CrTaSiC3 (P3m1)
functional: r²SCAN
remark: another spin order may be lower
net moment: 2.42 μB/formula unit

PdPtFeV (I-4m2)
functional: PBEsol+SOC
remark: doubtful
net moment: 1.42 μB/formula unit

WCs2Br6 (Fm-3m)
functional: r²SCAN+rVV10
net moment: 0.00 μB/formula unit

Ni2Ca3O6 (R-3c)
functional: PBEsol
net moment: 2.00 μB/formula unit

Tl2S (P6_3/mmc)
functional: r²SCAN+rVV10
net moment: 0.00 μB/formula unit

Sr4NaSiS4 (P-42m)
functional: r²SCAN
net moment: 0.00 μB/formula unit

Ni9AuSb2 (P4/mmm)
functional: r²SCAN
remark: another spin order may be lower
net moment: 1.41 μB/formula unit

AuLiF4 (I4/mcm)
functional: r²SCAN+rVV10
net moment: 0.00 μB/formula unit

double perovskite NbErBa2O6
functional: r²SCAN
remark: other calculations of this phase find no net moment
net moment: 3.0 μB/formula unit

BiNi3Mn3P2 (P-6)
functional: PBE
remark: another spin order may be lower
net moment: 8.63 μB/formula unit

GaYLi (P-62m)
functional: PBE
net moment: 0.00 μB/formula unit

rhombohedral Ni3S2
functional: r²SCAN
net moment: 0.00 μB/formula unit